Computed values

Ba6Ni5O15 (space group R32), +2% biaxial strain in the (10-10) plane by AK13 -> magnetic moment 0.08 Bohr magnetons per atom
wurtzite BeSe (space group P63mc), interstitial Cu by r2SCAN with HSE06 band edges -> emission FWHM at 300 K for hole capture in charge state 0 0.37 eV
A15 Ti3Ir (space group Pm-3n) by r2SCAN+D4 -> enthalpy of formation -0.61 eV per atom
AgIn2PSe2 (space group I-4m2), P vacancy by DD-RSH-CAM (remark: further charges may be stable) -> E(+/-) - E_VBM 1.02 eV, E_CBM - E(+/-) 0.08 eV
ZnPd6Sb2 (space group P-62m) by r²SCAN -> magnitude of the Sb quadrupole coupling constant 194 MHz, highest ν_NQR(Sb) 58.3 MHz
C49 TiSi2, Ga at infinite dilution by r²SCAN (remark: it replaces Si) -> enthalpy of solution at saturation -0.08 eV, volume change of the host lattice 2.0 Å³ per solute atom
Rb2PbI2F2 (space group I4/mmm) by r²SCAN -> non-SOC r2SCAN band gap 3.38 eV
SnFeNb (space group F-43m) by r²SCAN -> shear elastic modulus 74.0 GPa, E 187 GPa, Poisson ratio (ν) 0.26, theoretical density 8.09 g/cm3, bulk modulus −V(∂P/∂V) 131 GPa, universal elastic anisotropy index 0.01
InAgIrMg (space group F-43m), point defect V_{Ir}^0, 32-atom host supercell by r²SCAN -> density of electronic states g(E) within roughly 0.4 eV on either side of the Fermi level 0.338 states/eV per atom
Nb4Ti (space group R-3m) by PBEsol -> lowest zone-center optical phonon frequency (negative if imaginary) 127.3 cm^-1, 300 K lattice-scattering resistivity in the basal plane 46.35 μΩ-cm, ρ_ph(300 K) along c 50.61 μΩ-cm, electron-phonon interaction constant lambda 1.494, electron MFP at 300 K 1.508 nm
Ba4PdAu (space group C2/c), (001) surface, 9.5 Å film by r²SCAN -> work function 2.35 eV
V3HfC4 (space group R-3m), point defect Hf_{V}^0 (site 1 of 2), 32-atom host supercell, chemical potentials taken from the elemental phases by r²SCAN -> energy of formation -0.42 eV
SnPO3F (space group P21/c), point defect V_{O}, 4e site, x = 0.24, y = 0.58, z = 0.98, in the growth limit that most favours the defect by r2SCAN+rVV10 with HSE06 band edges (remark: further charges may be stable) -> E_f(q = +2, E_F = E_VBM) -1.79 eV, E_f(q = 0, E_F = E_VBM) 1.19 eV
P-3m1 HfS2(0001) with a Fm-3m PbSe(100) overlayer by r2SCAN+rVV10 with HSE06 band edges -> VBO (PbSe − HfS2) 1.69 eV
P-3m1 La2O3(0001) deposited on P-3m1 CaZn2P2(0001) by r2SCAN+rVV10 -> ideal work of separation 1.57 J m⁻², minimum interfacial distance 2.04 angstrom, interface dipole -1.75 eV
Ga3RuCa3Ge2 (space group P-62m) by r²SCAN -> enthalpy of formation -0.52 eV per atom